DFT results

At the DFT-r2SCAN level, intermetallic BaCa$_2$Sn$_4$ in No. 71 shows a unit cell volume of 459.8 Å³ and a number of formula units Z of 2.
According to DFT-r2SCAN, Hf2TiNb4C5 in P3m1 has a unit cell volume of 154.9 Å³ and a number of atoms in the cell of 12.
According to DFT-r2SCAN, V$_6$RhSi (vanadium rhodium silicide) in No. 200 has a unit cell volume (Z = 1) of 104.6 Å³.
According to DFT-r2SCAN, InGaAl2N4 in No. 38 has a unit cell volume of 190.0 Å³, a number of formula units Z of 2 and a volume per atom of 11.88 Å³.
According to DFT-r2SCAN, RbCdInCl6 in P312 has a unit cell volume (9 atoms) of 285.1 Å³.
At the DFT-PBEsol level, antiperovskite Mn$_4$N in No. 221 (remark: doubtful) shows a unit cell volume of 50.20 Å³, a number of formula units Z of 1 and a volume per atom of 10.04 Å³.
According to rVV10, MgIn$_2$SnO$_6$ (magnesium indium tin oxide) in No. 164 has a volume of the unit cell (Z = 1) of 134.2 Å³.
According to Stillinger-Weber (force field), CdHg$_2$Zn$_2$S$_5$ (cadmium mercury zinc sulfide) in No. 160 has a cell volume V (hexagonal axes) of 683.6 Å³ and a number of atoms in the cell of 30.
At the DFT-PBE level, LiSrAs (lithium strontium arsenide) in No. 194 shows a volume of the unit cell of 143.9 Å³, a number of atoms in the cell of 6 and a volume per atom of 23.99 Å³.
At the DFT-r2SCAN level, AgInCl3Br in No. 1 shows a unit cell volume of 189.9 Å³, a number of atoms in the cell of 6 and a volume per atom of 31.66 Å³.
At the DFT-PBEsol level, intermetallic MnIrZn$_4$ in No. 12 shows a volume of the conventional unit cell (Z = 2) of 160.2 Å³.
According to DFT-r2SCAN, intermetallic Yb$_6$Cu$_{23}$ in No. 225 has a conventional cell volume (Z = 4) of 1732 Å³.
According to r2SCAN+rVV10, Cu$_2$Hg$_2$SnO$_5$ (copper mercury tin oxide) in No. 1 has a volume of the unit cell of 1080 Å³ and a number of atoms in the cell of 80.
According to DFT-r2SCAN, O3-ScNaO$_2$ has a conventional cell volume (hexagonal axes, 12 atoms) of 139.7 Å³.
At the DFT-PBE level, intermetallic Al$_2$Pt in No. 123 shows a unit-cell volume (Z = 1) of 53.43 Å³ and a volume per atom of 17.81 Å³.
According to DFT-PBE, orthorhombic TiCaO$_3$ has a cell volume V (20 atoms) of 227.8 Å³ and a volume per atom of 11.39 Å³.
According to r2SCAN+rVV10, Mg4HgS5 in R-3m has a cell volume V (hexagonal axes, 30 atoms) of 544.8 Å³.
According to DFT-HSE06, In2Ga3Al3P8 in P3m1 has a volume of the conventional unit cell of 346.4 Å³, a number of atoms in the cell of 16 and a volume per atom of 21.65 Å³.
According to r2SCAN+rVV10, RhGa$_3$P$_2$ (rhodium gallium phosphide) in No. 194 has a conventional cell volume of 202.8 Å³ and a number of atoms in the cell of 12.
According to r2SCAN+rVV10, RbK2Bi in No. 187 has a volume of the unit cell of 368.6 Å³, a number of formula units Z of 2 and a volume per atom of 46.07 Å³.
According to r2SCAN+rVV10, C$_7$H$_{16}$F$_3$NO$_3$S in No. 2 (remark: doubtful: the cell isn't fully relaxed) has a cell volume of 573.0 Å³ and a number of formula units Z of 2.
At the DFT-r2SCAN level, intermetallic Nb$_6$VSn in No. 65 shows a conventional cell volume (16 atoms) of 285.1 Å³.
At the DFT-r2SCAN level, CuPS$_3$ in No. 136 shows a cell volume V of 419.9 Å³ and a number of atoms in the cell of 20.
According to r2SCAN+rVV10, intermetallic Mo$_2$Ti$_3$Mn in No. 166 has a conventional cell volume (hexagonal axes, Z = 3) of 271.1 Å³.
At the r2SCAN+D3(BJ) level, C$_4$H$_9$Cl$_2$F$_3$O$_3$PSSb in No. 14 shows a volume of the unit cell (96 atoms) of 1275 Å³ and a volume per atom of 13.28 Å³.
At the optPBE-vdW level, C$_2$H$_7$ClN$_4$O$_4$S in No. 2 shows a conventional cell volume of 406.5 Å³ and a number of formula units Z of 2.
According to EAM (force field), intermetallic CoPd$_4$Ni$_2$Fe in No. 99 has a cell volume of 105.6 Å³ and a number of atoms in the cell of 8.
At the SevenNet-0 (machine-learned potential) level, intermetallic RuFeIr$_4$ in No. 47 shows a unit cell volume of 83.35 Å³ and a number of formula units Z of 1.
According to MACE-MPA-0 (machine-learned potential), intermetallic TiCu$_4$Cd in No. 216 has a unit cell volume of 334.9 Å³ and a number of formula units Z of 4.
According to OFR2, AgTi2As3 in P-4m2 has a unit cell volume of 102.1 Å³ and a number of formula units Z of 1.
At the HSE06+D3 level, C9H8BrNS in P-1 (remark: doubtful: the cell's symmetry or starting geometry may have kept it from a lower structure) shows a volume of the unit cell of 470.1 Å³, a number of formula units Z of 2 and a volume per atom of 11.75 Å³.
At the DFT-HSE06 level, intermetallic Ta$_2$Ru$_2$IrCo$_3$ in No. 12 shows a unit-cell volume (Z = 2) of 211.0 Å³.